Calculated properties

InIrBa3 in Pnma
functional: r²SCAN
total magnetic moment per formula unit: 0.00 μB

VLiCl3 in P6322
functional: r2SCAN+U
total magnetic moment per formula unit: 0.00 μB

CuMn3N in P-4m2
functional: MS1
total magnetic moment per formula unit: 0.00 μB

CuNb2Hf in C2/m
functional: r²SCAN
total magnetic moment per formula unit: 0.00 μB

Ba2VO9P2 in C2/c
functional: r2SCAN+U
remark: the magnetic order is undecided
total magnetic moment per formula unit: 1.00 μB

TaCsO3 in R3m
functional: r²SCAN
total magnetic moment per formula unit: 0.00 μB

Au4Ba3Sb4 in C2/m
functional: r2SCAN+rVV10
total magnetic moment per formula unit: 0.00 μB

MgRaI4 in I41/a
functional: HSEsol
total magnetic moment per formula unit: 0.00 μB